DFT results

Ni2Pd8Ga in C2/m | PBEsol | unit cell volume (22 atoms) 303.6 Å³ | volume per atom 13.80 Å³
B2PSb in R3m | r2SCAN | volume of the unit cell (hexagonal axes) 178.0 Å³ | number of atoms in the cell 12 | volume per atom 14.83 Å³
boron monophosphide in P-6m2, hexagonal | GFN1-xTB (tight binding) | volume of the conventional unit cell (2 atoms) 22.01 Å³
disodium sulfide in Fm-3m, cubic | PBE+D3(BJ) | unit cell volume 268.0 Å³ | number of formula units Z 4
La3S4 in I-43d | MS2 | unit cell volume 658.0 Å³ | number of atoms in the cell 28
Cd2O4Ti in C2/m, monoclinic | AM05 | volume of the conventional unit cell (Z = 2) 168.8 Å³
rock-salt MnO in Fm-3m | r2SCAN (remark: not the ground state) | unit cell volume 88.23 Å³ | number of atoms in the cell 8 | volume per atom 11.03 Å³
Heusler NbCo2Al in Fm-3m | optB88-vdW | unit-cell volume 210.4 Å³ | number of formula units Z 4
CaGeS2 in Fd-3m, cubic | PBEsol | cell volume V (Z = 16) 1349 Å³
Nb5Ru in P4/mmm, tetragonal | HSE06 | unit cell volume (Z = 1) 102.2 Å³
Cu4NaS3 in Cmcm, orthorhombic | PBE | volume of the conventional unit cell (Z = 4) 560.0 Å³
CePt5 in P6/mmm, hexagonal | PBEsol | volume of the conventional unit cell (Z = 1) 107.3 Å³
Pd3Pt2Sb2 in Ibam | r2SCAN | conventional cell volume 480.8 Å³ | number of atoms in the cell 28
Al3NbTi2 in Cmmm, orthorhombic | PET-OMat-S (machine-learned potential) | cell volume V 196.8 Å³ | number of atoms in the cell 12
alpha-Ti in P63/mmc | vdW-DF3-opt2 | volume of the unit cell 33.74 Å³ | number of atoms in the cell 2 | volume per atom 16.87 Å³
CuIn2Pd in P-6m2, hexagonal | PET-OMat-S (machine-learned potential) | unit-cell volume 73.91 Å³ | number of atoms in the cell 4 | volume per atom 18.48 Å³